Computed values

r²SCAN run on AlTaO4 (space group I41md) finished: cell volume V (24 atoms) = 247.8 Å³
r2SCAN+rVV10 run on B3N3H6Cl6 (space group Pnma) finished: unit cell volume = 993.6 Å³, number of formula units Z = 4
HSE06 run on monoclinic yttrium(III) oxide (space group C2/m) finished: conventional cell volume = 410.0 Å³, number of formula units Z = 6
HSE06 run on Nb2AuCuAg4Te8 (space group I-4m2) finished: volume of the unit cell = 1034 Å³, number of formula units Z = 2
PBEsol run on CdCu2GeSe3S (space group Cm) finished: unit cell volume = 349.6 Å³, number of formula units Z = 2
PBE run on Bi2Zn4S (space group P4/mmm) finished: cell volume V = 178.3 Å³, number of atoms in the cell = 7
PBEsol run on GeSi2N4 (space group P21/m) finished: unit cell volume = 155.0 Å³, number of formula units Z = 2
r2SCAN+rVV10 run on CdNaBSe3 (space group Cc) finished: volume of the unit cell = 565.7 Å³, number of atoms in the cell = 24
PBEsol run on AlB2-type chromium diboride finished: volume of the unit cell = 22.18 Å³, number of atoms in the cell = 3
vdW-DF3-opt1 run on Ga2AgHf (space group P4/mmm) finished: unit-cell volume = 67.67 Å³, number of formula units Z = 1
r2SCAN+rVV10 run on LaC2IO6 (space group C2/c) finished: unit cell volume = 595.2 Å³, number of atoms in the cell = 40
r²SCAN run on Na2Si2O5 (disodium disilicate) (space group P21/c) finished: unit cell volume = 466.2 Å³, number of formula units Z = 4
MACE-MPA-0 (machine-learned potential) run on HfSiO4 (hafnium(IV) silicate) (space group P21/m) finished: unit-cell volume = 130.4 Å³, number of atoms in the cell = 12, volume per atom = 10.86 Å³
SevenNet-l3i5 (machine-learned potential) run on CuNa2As (space group Cmcm) finished: unit cell volume = 341.2 Å³, number of atoms in the cell = 16, volume per atom = 21.32 Å³
PET-OMat-S (machine-learned potential) run on NaAg2PS4 (space group I-42m) finished: conventional cell volume (Z = 2) = 366.5 Å³
HSE06 run on NiGeO3 (space group R3c) (remark: not the ground state) finished: unit cell volume (hexagonal axes) = 281.5 Å³, number of formula units Z = 6
r²SCAN run on SnGa6La2 (space group P-3m1) finished: unit-cell volume (Z = 1) = 194.3 Å³
LDA+SOC run on D0c AlPt3 finished: volume of the conventional unit cell (16 atoms) = 228.1 Å³
r2SCAN+rVV10 run on Cs4CrSiP4 (space group P2/m) finished: cell volume = 646.0 Å³, number of atoms in the cell = 20
PET-MAD-S 1.6 (machine-learned potential) run on Zn3LaSi2 (space group P6/mmm) finished: unit cell volume (6 atoms) = 108.7 Å³
r²SCAN run on WMoCr4 (space group F-43m) finished: unit cell volume (24 atoms) = 309.8 Å³, volume per atom = 12.91 Å³
r²SCAN run on Al12Rh4Sr3 (space group P63/mmc) finished: unit-cell volume (Z = 2) = 670.3 Å³, volume per atom = 17.64 Å³
PBEsol run on Ni4PtPdB2 (space group Amm2) finished: volume of the unit cell (16 atoms) = 163.6 Å³
PET-OMAD-S (machine-learned potential) run on AlScMg2 (space group P4/mmm) finished: unit cell volume (Z = 1) = 81.02 Å³
r²SCAN run on Rh2USi2 (space group I4/mmm) finished: unit-cell volume = 164.2 Å³, number of formula units Z = 2
r²SCAN run on AlGa4N2As3 (space group R3m) finished: unit cell volume (hexagonal axes) = 537.3 Å³, number of atoms in the cell = 30, volume per atom = 17.91 Å³
PET-OMAD-S (machine-learned potential) run on ZnAgCuGeS4 (space group I-4) finished: unit-cell volume (16 atoms) = 311.7 Å³
r²SCAN run on InY3O6 (space group R3) finished: volume of the conventional unit cell (hexagonal axes, 30 atoms) = 423.2 Å³, volume per atom = 14.11 Å³
MACE-MPA-0 (machine-learned potential) run on SiGe (space group Iba2) finished: unit cell volume (16 atoms) = 317.3 Å³, volume per atom = 19.83 Å³
r2SCAN+D3(BJ) run on Sb2Te3 (antimony tritelluride) (space group C2/m) finished: cell volume (Z = 4) = 664.7 Å³
HSE06 run on Ta4GaTe4S4 (space group F-43m) finished: unit cell volume (52 atoms) = 1282 Å³
HSE06 run on Hg4ZnBeS2Se4 (space group Cm) finished: unit cell volume (Z = 2) = 590.1 Å³